Calculated properties

According to HSE, a defect pair of Ge on a lattice site and Sn on a lattice site in diamond (carbon) (remark: Ge_C–Sn_C(+1) may not be converged) has a total spin moment for q = +1 of 1 Bohr magnetons. At the HSE level, a defect pair of F substituting for O and Ta substituting for Sn in rutile tin(IV) oxide shows a total spin moment for q = +2 of 0 Bohr magnetons. At the HSE level, a defect pair of Al substituting for Zn and a Se monovacancy in zinc-blende ZnSe shows a total spin moment for q = +3 of 0 Bohr magnetons and a total spin moment for q = +1 of 0 Bohr magnetons. According to HSE, a defect pair of Si substituting for Hf and an O monovacancy in ordered Hf<sub>0.5</sub>Zr<sub>0.5</sub>O<sub>2</sub> (space group Pc, No. 7) (an ordered alloy) has a total spin moment for q = +2 of 0 Bohr magnetons, a total spin moment for q = 0 of 0 Bohr magnetons, a total spin moment for q = -1 of 1 Bohr magnetons and a total spin moment for q = -2 of 0 Bohr magnetons. According to HSE, a defect pair of B on a lattice site and Ga on a lattice site in diamond-cubic germanium has a total spin moment for q = -2 of 0 Bohr magnetons. According to HSE, Al on Hf's site next to Nb on Hf's site in monoclinic HfO2 (space group P21/c) has a total spin moment for q = +1 of 1 Bohr magnetons, a total spin moment for q = 0 of 0 Bohr magnetons, a total spin moment for q = -1 of 1 Bohr magnetons and a total spin moment for q = -2 of 2 Bohr magnetons. At the HSE level, a defect pair of Cd substituting for Ga and N substituting for P in zinc-blende gallium monophosphide shows a total spin moment for q = -1 of 0 Bohr magnetons. According to HSE, a defect pair of B on a lattice site and In on a lattice site in c-elemental silicon has a total spin moment for q = -1 of 1 Bohr magnetons and a total spin moment for q = -2 of 0 Bohr magnetons. At the HSE level, a defect pair of C substituting for B and a B monovacancy in h-boron nitride (space group P6<sub>3</sub>/mmc, No. 194) shows a total spin moment for q = 0 of 2 Bohr magnetons, a total spin moment for q = -1 of 1 Bohr magnetons and a total spin moment for q = -2 of 0 Bohr magnetons. At the HSE level, a defect pair of B substituting for Si and O at an interstitial site in zinc-blende Si<sub>0.5</sub>Ge<sub>0.5</sub> (space group F-43m, No. 216) (an ordered alloy) shows a total spin moment for q = -1 of 0 Bohr magnetons. At the HSE level, a defect pair of N substituting for O and Y substituting for Zr in zircon (ZrSiO<sub>4</sub>) (remark: the host may rearrange around N_O–Y_Zr(+1)) shows a total spin moment for q = +1 of 1 Bohr magnetons. According to HSE, Mg substituting for Si in α-quartz silicon(IV) oxide (space group P3<sub>2</sub>21, No. 154) (remark: the host may rearrange around Mg_Si(0)) has a total spin moment for q = 0 of 0 Bohr magnetons. At the HSE level, F on O's site next to Ti on Hf's site in HfSiO4 (space group I41/amd) (remark: some electrons of F_O–Ti_Hf(-4) may be the host's own) shows a total spin moment for q = -4 of 1 Bohr magnetons. According to HSE, C on O's site next to Zr on In's site in bixbyite In2O3 (space group Ia-3) (remark: C_O–Zr_In(+2) has rearranged away from the named sites) has a total spin moment for q = +2 of 1 Bohr magnetons. According to HSE, a defect pair of La substituting for Zr and La substituting for Zr in baddeleyite (zirconium oxide) (remark: the host may rearrange around La_Zr–La_Zr(0)) has a total spin moment for q = 0 of 0 Bohr magnetons. At the HSE level, a defect pair of F substituting for O and N substituting for O in bixbyite yttrium(III) oxide (remark: F_O–N_O(+5) may not be converged) shows a total spin moment for q = +5 of 1 Bohr magnetons.